Simulation summary

Calculations on pyrargyrite silver thioantimonite with r²SCAN+rVV10 yield a mean electron effective mass of 0.45 electron masses.
With r2SCAN, we obtain for Cu1 Ga3 Ir4 Y2 [P-4m2, #115] an interband ε2 (0.5 eV) of 52, an interband ε2 (0.75 eV) of 41, an interband ε2 (1 eV) of 37, an interband ε2 (1.25 eV) of 32, an interband ε2 (1.5 eV) of 26 and an interband ε2 (2 eV) of 21.
Calculations on Br2 Li4 S1 [P4₁22, #91] with r2SCAN yield an electrons per atom (filled shells, S 3p) of 5.5, a band centre from the valence band top (filled shells, S 3p) of -0.70 eV, an electrons per atom (filled shells, Br 4p) of 5.7 and a band centre from the valence band top (filled shells, Br 4p) of -2.48 eV.
With r2SCAN, we obtain for Ge3 Pd1 Sr1 [I4mm, #107] a phonon energy below which half of the resistivity at 77 K lies of 12 meV.
With r2SCAN, we obtain for Th2Zn17-type Dy₂Zn₁₇ (remark: metallic, and in good metals electrons carry most of the heat) an electronic thermal conductivity by Wiedemann Franz at 300 K of 43 W/(m K), a bulk over shear modulus of 1.51, a longitudinal sound speed of 4.72 km/s, a transverse sound speed of 2.80 km/s, a mean sound speed of 3.10 km/s, a Debye temperature of 371 K and a minimum lattice thermal conductivity of 0.93 W/(m K).
Calculations on Be₂(BO₃)(OH)·H₂O [P1, #1] with r²SCAN+rVV10 and r²SCAN yield a strongest infrared line of 2543 cm-1, a strongest infrared line's intensity of 3980 km/mol, a total infrared intensity of 12877 km/mol and a highest polar longitudinal frequency of 3634 cm-1.
Calculations on Hf4 Se3 Te1 [Cc, #9] (Cc-ordered, unlike-pair fraction 50%) with PBEsol yield a formation energy of -1.1 eV per atom.
With r²SCAN+U, we obtain for Bi12 Fe1 O20 [I222, #23] a mean on site force constant (Bi) of 218 N/m, a mean on site force constant (Fe) of 407 N/m and a mean on site force constant (O) of 147 N/m.
Calculations on amorphous arsenic-antimony-selenium (11 at.% As, 10 at.% Sb and 79 at.% Se) with r²SCAN+rVV10 (remark: a learned potential made the glass; this method failed its lab check; its conductivities tend to be low) yield a Allen-Feldman thermal conductivity at 300 K of 0.135 W/(m K) and a thermal diffusivity at 300 K of 0.104 mm²/s.
With r2SCAN, we obtain for Mo3 V2 W1 [Cmmm, #65] a plasma frequency of 6.30 eV, a rms Fermi velocity of 6.97 ×10⁵ m/s, a resistivity times mean free path of 9.45 ×10⁻¹⁶ Ω m², a lowest plasma frequency of 6.09 eV, a highest plasma frequency of 6.68 eV and a resistivity times mean free path along best axis of 8.60 ×10⁻¹⁶ Ω m².
With PBEsol, we obtain for a (1 1 0) slab of Ba1 Sn2 Te3 [Pmc2₁, #26] (12.3 Å thick film) a surface energy of 0.4 J/m².
Calculations on H2 Mo1 O4 W1 [P-1, #2] with r²SCAN+U yield a computed band gap of 2.5 eV.